First-principles data

GGA-PBEsol predicts that SiGe (space group P-6m2) has a unit-cell volume of 85.05 Å³ and a number of formula units Z of 2. PET-MAD-S 1.6+D3(BJ) (machine-learned potential) predicts that orthorhombic Ga2BN2As (space group Imm2) has a cell volume V (Z = 2) of 143.5 Å³. r2SCAN+rVV10 predicts that trigonal HgZn2Si8P2 (space group P-3m1) has a conventional cell volume of 273.9 Å³ and a number of formula units Z of 1. optB88-vdW gives orthorhombic SrSb (space group Immm) a volume of the conventional unit cell (Z = 4) of 314.6 Å³. r²SCAN predicts that tetragonal Sm2SbO2 (space group I4/mmm) has a volume of the conventional unit cell (Z = 2) of 213.4 Å³ and a volume per atom of 21.34 Å³. r²SCAN gives CeOs4P3 (space group P4/mmm) a cell volume (Z = 1) of 124.6 Å³ and a volume per atom of 15.58 Å³. HSE06 predicts that Sc5Ga3 (space group P63/mcm) has a cell volume (Z = 2) of 339.2 Å³ and a volume per atom of 21.20 Å³. r²SCAN gives trigonal Pt3B (space group P-31m) a unit-cell volume (Z = 2) of 108.6 Å³ and a volume per atom of 13.57 Å³. GGA-PBEsol predicts that orthorhombic Pd7AgCuSn3 (space group Imm2) has a unit-cell volume of 377.2 Å³ and a number of atoms in the cell of 24. r²SCAN gives rhombohedral LiLaAg2 (space group R-3m) a volume of the conventional unit cell (hexagonal axes, 12 atoms) of 279.8 Å³. rev-vdW-DF2 gives monoclinic HfTaTe4 (space group P2/m) a unit cell volume of 168.3 Å³ and a number of atoms in the cell of 6. r²SCAN predicts that tetragonal NaFeAs (space group P4/nmm) has a unit cell volume of 113.2 Å³, a number of atoms in the cell of 6 and a volume per atom of 18.86 Å³. r2SCAN+rVV10 predicts that triclinic C24H34N2O2Si2 (space group P-1) has a cell volume of 571.5 Å³, a number of formula units Z of 1 and a volume per atom of 8.930 Å³. r2SCAN+rVV10 predicts that trigonal InGeAsS (space group P3m1) has a conventional cell volume (4 atoms) of 101.2 Å³. HSEsol gives tetragonal Cs2SnI2Br4 (space group I4/mmm) a cell volume of 687.4 Å³ and a number of atoms in the cell of 18. GGA-PBE gives In3Al3P3Sb2As (space group Pmm2) a volume of the unit cell (Z = 1) of 320.7 Å³.